Simulation summary

r²SCAN predicts that Hf2Ir2Au (P4/mbm) has a hull distance of 75 meV per atom, an atomization energy per atom of 6.88 eV/atom, an electronic DOS g(EF) of 0.52 per eV per atom, a γ_bare of 6.10 mJ/(mol K²), a ρ_calc of 17.3 g cm⁻³ and a formation energy per atom including spin-orbit coupling of -0.808 eV/atom.

r²SCAN predicts that Sr2Ag3AuGa4 (P-4m2) has a hull distance of 54 meV per atom, an atomization energy per atom of 3.08 eV/atom, an electronic DOS g(EF) of 0.43 per eV per atom, a γ_bare of 10.2 mJ/(mol K²), a ρ_calc of 7.45 g cm⁻³ and a formation energy per atom including spin-orbit coupling of -0.392 eV/atom.

r²SCAN predicts that YScZr2As4 (P2/m) has a hull distance of 32 meV per atom, an atomization energy per atom of 5.37 eV/atom, an electronic DOS g(EF) of 0.44 per eV per atom, a γ_bare of 8.24 mJ/(mol K²) and a ρ_calc of 6.00 g cm⁻³.

r2SCAN+rVV10 predicts that TlCu2MnTe4 (I-42m) has a hull distance of 62 meV per atom, an atomization energy per atom of 3.22 eV/atom, an electronic DOS g(EF) of 0.31 per eV per atom, a γ_bare of 5.92 mJ/(mol K²), a ρ_calc of 6.44 g cm⁻³ and a formation energy per atom including spin-orbit coupling of -0.204 eV/atom.

r²SCAN predicts that Pd2Zn3 (R-3m) has a hull distance of 39 meV per atom, an atomization energy per atom of 2.99 eV/atom, an electronic DOS g(EF) of 0.18 per eV per atom, a γ_bare of 2.10 mJ/(mol K²) and a ρ_calc of 9.67 g cm⁻³.

r²SCAN predicts that Ti4C3N (Pm-3m) has a hull distance of 0.0 meV per atom, an atomization energy per atom of 7.05 eV/atom, an electronic DOS g(EF) of 0.21 per eV per atom, a γ_bare of 4.00 mJ/(mol K²) and a ρ_calc of 5.04 g cm⁻³.

r2SCAN+rVV10 predicts that Ba2Eu2BiSbO (I4mm) has a hull distance of 0.0 meV per atom, an atomization energy per atom of 4.33 eV/atom, an electronic DOS g(EF) of 0.08 per eV per atom, a γ_bare of 1.33 mJ/(mol K²), a ρ_calc of 6.85 g cm⁻³ and a formation energy per atom including spin-orbit coupling of -1.837 eV/atom.

r2SCAN+rVV10 predicts that Ag3IrBr2Cl6 (C2/m) has a hull distance of 0.0 meV per atom, an atomization energy per atom of 2.93 eV/atom, an electronic DOS g(EF) of 0.68 per eV per atom, a γ_bare of 19.2 mJ/(mol K²), a ρ_calc of 5.29 g cm⁻³ and a formation energy per atom including spin-orbit coupling of -0.612 eV/atom.

r²SCAN gives Y4AsP2S (P2/m) a hull distance of 6 meV per atom, an atomization energy per atom of 5.65 eV/atom, an electronic DOS g(EF) of 0.20 per eV per atom, a γ_bare of 3.76 mJ/(mol K²) and a ρ_calc of 4.75 g cm⁻³.

r2SCAN+rVV10 predicts that InZrTe2 (R3m) has a hull distance of 72 meV per atom, an atomization energy per atom of 4.13 eV/atom, an electronic DOS g(EF) of 0.59 per eV per atom, a γ_bare of 5.52 mJ/(mol K²), a ρ_calc of 6.57 g cm⁻³ and a formation energy per atom including spin-orbit coupling of -0.716 eV/atom.

r²SCAN gives MnTiVS4 (Cm) a hull distance of 50 meV per atom, an atomization energy per atom of 4.80 eV/atom, an electronic DOS g(EF) of 0.14 per eV per atom, a γ_bare of 2.31 mJ/(mol K²) and a ρ_calc of 3.79 g cm⁻³.

r²SCAN predicts that LaMgIn5 (P4/mmm) has a hull distance of 33 meV per atom, an atomization energy per atom of 2.87 eV/atom, an electronic DOS g(EF) of 0.36 per eV per atom, a γ_bare of 5.88 mJ/(mol K²) and a ρ_calc of 6.49 g cm⁻³.

r2SCAN+rVV10 predicts that Cu2Br3 (Cc) has a hull distance of 21 meV per atom, an atomization energy per atom of 2.93 eV/atom, an electronic DOS g(EF) of 0.97 per eV per atom, a γ_bare of 11.40 mJ/(mol K²) and a ρ_calc of 5.03 g cm⁻³.

r2SCAN+rVV10 gives Y4SbAsTe2 (P2/m) a hull distance of 18 meV per atom, an atomization energy per atom of 5.17 eV/atom, an electronic DOS g(EF) of 0.40 per eV per atom, a γ_bare of 7.52 mJ/(mol K²), a ρ_calc of 5.98 g cm⁻³ and a formation energy per atom including spin-orbit coupling of -1.635 eV/atom.

r²SCAN predicts that MgAu4Al (C2/m) has a hull distance of 7 meV per atom, an atomization energy per atom of 3.57 eV/atom, an electronic DOS g(EF) of 0.27 per eV per atom, a γ_bare of 3.78 mJ/(mol K²), a ρ_calc of 13.72 g cm⁻³ and a formation energy per atom including spin-orbit coupling of -0.419 eV/atom.

r²SCAN gives Ti12CoGa3 (Pmm2) a hull distance of 74 meV per atom, an atomization energy per atom of 4.58 eV/atom, an electronic DOS g(EF) of 0.99 per eV per atom, a γ_bare of 37.3 mJ/(mol K²) and a ρ_calc of 5.48 g cm⁻³.

r²SCAN predicts that CaNiRh2C (P4/mmm) has a hull distance of 40 meV per atom, an atomization energy per atom of 5.27 eV/atom, an electronic DOS g(EF) of 0.13 per eV per atom, a γ_bare of 1.55 mJ/(mol K²) and a ρ_calc of 7.86 g cm⁻³.

r²SCAN gives SrMgAu5 (I-4m2) a hull distance of 0.0 meV per atom, an atomization energy per atom of 3.52 eV/atom, an electronic DOS g(EF) of 0.33 per eV per atom, a γ_bare of 5.53 mJ/(mol K²), a ρ_calc of 12.89 g cm⁻³ and a formation energy per atom including spin-orbit coupling of -0.576 eV/atom.

r²SCAN gives Ni6PdAl (P4/mmm) a hull distance of 96 meV per atom, an atomization energy per atom of 4.62 eV/atom, an electronic DOS g(EF) of 0.94 per eV per atom, a γ_bare of 17.60 mJ/(mol K²) and a ρ_calc of 8.87 g cm⁻³.

r²SCAN predicts that Sr3Pd3Ga8 (C2/m) has a hull distance of 92 meV per atom, an atomization energy per atom of 3.47 eV/atom, an electronic DOS g(EF) of 0.31 per eV per atom, a γ_bare of 10.2 mJ/(mol K²) and a ρ_calc of 6.82 g cm⁻³.

r²SCAN predicts that ScCo6Ga5 (Cmmm) has a hull distance of 39 meV per atom, an atomization energy per atom of 4.13 eV/atom, an electronic DOS g(EF) of 0.30 per eV per atom, a γ_bare of 8.4 mJ/(mol K²) and a ρ_calc of 8.49 g cm⁻³.

r²SCAN gives ZrNi5 (Cmmm) a hull distance of 93 meV per atom, an atomization energy per atom of 5.03 eV/atom, an electronic DOS g(EF) of 0.99 per eV per atom, a γ_bare of 13.98 mJ/(mol K²) and a ρ_calc of 8.82 g cm⁻³. Experiment gives ZrNi5 (AuBe5 type, F-43m) a Sommerfeld coefficient of 34.5 mJ/(mol K²).

r²SCAN predicts that CaPdAlGe2 (I-4m2) has a hull distance of 89 meV per atom, an atomization energy per atom of 4.12 eV/atom, an electronic DOS g(EF) of 0.21 per eV per atom, a γ_bare of 2.40 mJ/(mol K²) and a ρ_calc of 5.66 g cm⁻³.

r²SCAN gives Sc5Mg4Al (P4/mmm) a hull distance of 12 meV per atom, an atomization energy per atom of 3.19 eV/atom, an electronic DOS g(EF) of 0.80 per eV per atom, a γ_bare of 18.7 mJ/(mol K²) and a ρ_calc of 2.59 g cm⁻³.